Calculated properties

GaIBr (C2/m) by TM (remark: doubtful: it includes the strain energy of another functional's geometry) -> GaI2–GaBr2 mixing energy (C2/m endmembers as reference) 9.169 meV/atom